Within r2SCAN+D3(BJ), LiAgO in No. 216 (remark: doubtful: it includes the strain energy of another functional's geometry) is found to have an energy of mixing from Li2O and Ag2O in the Fm-3m structure of 220.6 meV/atom.